DFT results

DFT-r2SCAN predicts that interstitial F in GdScO2 (R-3m) (remark: with one O atom pushed out of its site, with the framework broken) has an E$_{bind}$ (single F interstitial) of 5.97 eV.